| Formula | Symmetry | Case | Theory | Remark | Result |
|---|---|---|---|---|---|
| CuAu₄ZnAl₂ | R-3m | - | r²SCAN | - | permittivity at 633 nm (ε1) -11; permittivity at 633 nm (ε2) 20 |
| CaZnVF₆ | P-31c | - | HSE | - | electronic permittivity 2.18; refractive index 1.48; birefringence 0.031; reflectance below the gap 0.037; electronic polarisability 8.03 Å³ per formula unit |
| Pt3Sn2Bi | Cmcm | - | r²SCAN | - | states at the Fermi level per eV per atom of its element (Pt 5d) 0.27; states at the Fermi level per eV per atom of its element (Sn 5s) 0.096; states at the Fermi level per eV per atom of its element (Sn 5p) 0.34; states at the Fermi level per eV per atom of its element (Bi 6s) 0.055; states at the Fermi level per eV per atom of its element (Bi 6p) 0.39 |
| La₆AsP₂Te₃ | C2/m | - | r2SCAN+rVV10 | metallic, and in good metals electrons carry most of the heat | bulk over shear modulus 1.79; longitudinal sound speed 4.41 km/s; transverse sound speed 2.50 km/s; mean sound speed 2.78 km/s; Debye temperature 264 K; minimum lattice thermal conductivity 0.53 W/(m K) |
| Ge₃SeTe₂ | P3m1 | - | LDA | - | formation energy -0.1 eV/atom |
| ordered InP₀.₅As₀.₂₅Sb₀.₂₅ | P3m1 | -1% biaxial strain in the (0001) plane | GFN1-xTB (tight binding) | - | volume 28 Å³/atom |
| Cd₅HgSe₄Te₂ | Cm | neutral Cd-on-Te antisite defect (CdTe) (next to 4 Cd), 36-atom cell, from the pure elements | r2SCAN+rVV10 | doubtful: it includes the strain energy of another functional's geometry | formation energy 3.0 eV |
| rhombohedral Ca₃SiO₅ | R3m | (10-14)-oriented surface | r²SCAN | perhaps lowered by a distortion | surface energy 1.6 J/m2 |
| V2Rh3Si | Cmmm | - | r²SCAN | - | mean field temperature 325 K; Curie Weiss temperature -197 K |
| HgS₂O₆F₂ | P-3 | - | r2SCAN+rVV10 | - | distance to the next valence band 0.16 eV |
| Sr5Ca2Sn3N2 | Cmmm | - | r²SCAN | - | unscreened plasma energy of free electrons 1.64 eV; least unscreened plasma energy over polarisations 0.58 eV; lowest plasmon 7.40 eV; sunlight absorbed by an opaque piece 63 %; daylight through a 10 nm film 39 %; width of hyperbolic range 0.00 eV |
| Cd2In6Sn2AsP9 | P2 | (10-1) surface | r2SCAN+rVV10 | - | surface energy 0.9 J/m2 |